DFT-PBEsol predicts that orthorhombic CaZn2SiGe in Cmcm (remark: doubtful: it relaxed to a cell whose proportions differ from the given one's by over 8%) has a volume of the conventional unit cell of 363.2 Å³ and a number of formula units Z of 4.

r²SCAN+rVV10 predicts that rhombohedral Ba3AcInS6 in R-3c has a volume of the unit cell (hexagonal axes, Z = 6) of 1844 Å³.

DFT-r2SCAN gives tetragonal PrFeB4 in I4/mmm a cell volume V (Z = 8) of 523.7 Å³.

GFN1-xTB (tight binding) predicts that GaAlAs2 in P3m1 has a unit cell volume (4 atoms) of 91.22 Å³.

DFT-PBEsol predicts that trigonal InAlP2 in P3m1 has a volume of the unit cell of 91.20 Å³, a number of formula units Z of 1 and a volume per atom of 22.80 Å³.

r²SCAN+rVV10 gives tetragonal PbBiO2Cl in I4mm a unit cell volume (Z = 2) of 190.9 Å³.

DFT-PBEsol gives Y3BiO4Se2 in Amm2 a cell volume of 347.3 Å³, a number of formula units Z of 2 and a volume per atom of 17.37 Å³.

SevenNet-0 (machine-learned potential) gives rhombohedral ordered K0.5Li0.5TaO3 in R3 a unit-cell volume (hexagonal axes) of 383.2 Å³ and a number of atoms in the cell of 30.

DFT-r2SCAN gives monoclinic Rh2BiSb in P21/c a cell volume (Z = 4) of 320.8 Å³.

DFT-r2SCAN gives monoclinic Sr(H2PO2)2 in C2/c a unit cell volume of 558.8 Å³ and a number of atoms in the cell of 44.

r²SCAN+SOC gives tetragonal InGaSbP in P4/nmm a conventional cell volume of 183.0 Å³ and a number of formula units Z of 2.

DFT-PBE gives tetragonal CaSrTi2O6 in P4/mmm a volume of the conventional unit cell of 119.6 Å³, a number of formula units Z of 1 and a volume per atom of 11.96 Å³.